DFT-r2SCAN run on hexagonal Ni3N (trinickel nitride) (space group P6322), (11-21) slab finished: adsorption energy of intact H2S (r²SCAN) = -1.20 eV